First-principles data

With r²SCAN, we obtain for Tl2Cu3PdF12 (C2) a conduction-band density-of-states effective mass of 5.2 mₑ, a conduction band effective density of states N_c at 300 K of 3e+20 cm^-3, an energy offset of the next same-spin conduction band of 0.06 eV, a valence-band hole effective mass of 5.8 mₑ, a valence-band density-of-states effective mass of 10 mₑ and a hole effective density of states (Nv) at 300 K of 8.2e+20 cm^-3.

Calculations on Li2PuCl6 (P42/mnm) with r²SCAN yield a conduction-band density-of-states effective mass of 14 mₑ, a conduction band effective density of states N_c at 300 K of 1.4e+21 cm^-3, an energy offset of the next same-spin conduction band of 0.00 eV, an energy separation to the opposite-spin conduction band minimum of 1.07 eV, a valence-band hole effective mass of 2.7 mₑ and a valence-band density-of-states effective mass of 5.0 mₑ.

Calculations on TlTmIn2Cl6 (R-3) with r2SCAN+rVV10 yield a conduction-band density-of-states effective mass of 0.94 mₑ, a conduction band effective density of states N_c at 300 K of 2.3e+19 cm^-3, an energy separation to the next conduction band of 1.07 eV, a valence-band hole effective mass of 3.8 mₑ, a valence-band density-of-states effective mass of 5.3 mₑ and a hole effective density of states (Nv) at 300 K of 3.1e+20 cm^-3.

With r2SCAN+U, we obtain for K2LiVCl6 (Fm-3m) a conduction-band density-of-states effective mass of 6.5 mₑ, a conduction band effective density of states N_c at 300 K of 4.2e+20 cm^-3, an energy offset of the next same-spin conduction band of 1.19 eV, a valence-band hole effective mass of 8.7 mₑ, a valence-band density-of-states effective mass of 10 mₑ and a hole effective density of states (Nv) at 300 K of 8.5e+20 cm^-3.

With r²SCAN, we obtain for Rb2Mg3HgF12 (R-3m) a conduction-band density-of-states effective mass of 27 mₑ, a conduction band effective density of states N_c at 300 K of 3.5e+21 cm^-3, an energy offset of the next same-spin conduction band of 0.00 eV, an energy separation to the opposite-spin conduction band minimum of 4.73 eV, a valence-band hole effective mass of 5.2 mₑ and a valence-band density-of-states effective mass of 9.0 mₑ.

Calculations on CaHg2CdF8 (I-4m2) with r²SCAN yield a conduction-band density-of-states effective mass of 0.45 mₑ, a conduction band effective density of states N_c at 300 K of 7.7e+18 cm^-3, an energy separation to the next conduction band of 2.98 eV, a valence-band hole effective mass of 4.3 mₑ, a valence-band density-of-states effective mass of 4.3 mₑ and a hole effective density of states (Nv) at 300 K of 2.2e+20 cm^-3.

With r2SCAN+rVV10, we obtain for Fr2PdPo2 (Immm) a conduction-band density-of-states effective mass of 1.5 mₑ, a conduction band effective density of states N_c at 300 K of 4.4e+19 cm^-3, an energy separation to the next conduction band of 2.21 eV, a valence-band hole effective mass of 0.59 mₑ, a valence-band density-of-states effective mass of 1.4 mₑ and a hole effective density of states (Nv) at 300 K of 4.1e+19 cm^-3.

With r²SCAN, we obtain for YBSe3 (P21/c) a conduction-band density-of-states effective mass of 1.6 mₑ, a conduction band effective density of states N_c at 300 K of 4.9e+19 cm^-3, an energy separation to the next conduction band of 0.00 eV, a valence-band hole effective mass of 1.2 mₑ, a valence-band density-of-states effective mass of 2.2 mₑ and a hole effective density of states (Nv) at 300 K of 8.4e+19 cm^-3.

Calculations on NaAgPuCl5 (C2/c) with r2SCAN+rVV10 yield a conduction-band density-of-states effective mass of 11 mₑ, a conduction band effective density of states N_c at 300 K of 9.1e+20 cm^-3, an energy offset of the next same-spin conduction band of 0.00 eV, an energy separation to the opposite-spin conduction band minimum of 1.57 eV, a valence-band density-of-states effective mass of 17 mₑ and a hole effective density of states (Nv) at 300 K of 1.7e+21 cm^-3.

Calculations on Na4CdUO6 (C2/m) with r²SCAN yield a conduction-band density-of-states effective mass of 36 mₑ, a conduction band effective density of states N_c at 300 K of 5.4e+21 cm^-3, an energy separation to the next conduction band of 0.67 eV, a valence-band hole effective mass of 4.1 mₑ, a valence-band density-of-states effective mass of 7.2 mₑ and a hole effective density of states (Nv) at 300 K of 4.8e+20 cm^-3.

With r2SCAN+rVV10, we obtain for Rb3Ce2BiSe6 (C2/m) a conduction-band density-of-states effective mass of 21 mₑ, a conduction band effective density of states N_c at 300 K of 2.4e+21 cm^-3, an energy offset of the next same-spin conduction band of 0.00 eV, a valence-band density-of-states effective mass of 32 mₑ, a hole effective density of states (Nv) at 300 K of 4.6e+21 cm^-3 and a separation of the two highest valence bands in the VBM spin channel of 1.55 eV.

With r2SCAN+rVV10, we obtain for KYGe2Br8 (P-1) a conduction-band density-of-states effective mass of 3.5 mₑ, a conduction band effective density of states N_c at 300 K of 1.6e+20 cm^-3, an energy separation to the next conduction band of 0.06 eV, a valence-band hole effective mass of 1.6 mₑ, a valence-band density-of-states effective mass of 2.5 mₑ and a hole effective density of states (Nv) at 300 K of 9.8e+19 cm^-3.

With r2SCAN+rVV10, we obtain for C12H10Cl2N2O2 (P-1) a conduction-band density-of-states effective mass of 8.0 mₑ, a conduction band effective density of states N_c at 300 K of 5.6e+20 cm^-3, an energy separation to the next conduction band of 0.04 eV, a valence-band hole effective mass of 6.6 mₑ, a valence-band density-of-states effective mass of 7.1 mₑ and a hole effective density of states (Nv) at 300 K of 4.8e+20 cm^-3.

Calculations on ordered Cs0.5Rb0.5SrAs (P4mm) with r2SCAN+rVV10 yield a conduction-band density-of-states effective mass of 0.26 mₑ, a conduction band effective density of states N_c at 300 K of 3.3e+18 cm^-3, an energy separation to the next conduction band of 0.63 eV, a valence-band hole effective mass of 0.88 mₑ, a valence-band density-of-states effective mass of 0.91 mₑ and a hole effective density of states (Nv) at 300 K of 2.2e+19 cm^-3.

Calculations on CeInSe2 (R-3m) with r2SCAN+rVV10 yield a conduction-band density-of-states effective mass of 15 mₑ, a conduction band effective density of states N_c at 300 K of 1.5e+21 cm^-3, an energy offset of the next same-spin conduction band of 0.00 eV, a valence-band density-of-states effective mass of 25 mₑ, a hole effective density of states (Nv) at 300 K of 3.2e+21 cm^-3 and a separation of the two highest valence bands in the VBM spin channel of 0.00 eV.

With r²SCAN, we obtain for Ag2CdO4 (I41/amd) a conduction-band density-of-states effective mass of 4.0 mₑ, a conduction band effective density of states N_c at 300 K of 2e+20 cm^-3, an energy separation to the next conduction band of 0.00 eV, a valence-band hole effective mass of 2.7 mₑ, a valence-band density-of-states effective mass of 6.5 mₑ and a hole effective density of states (Nv) at 300 K of 4.2e+20 cm^-3.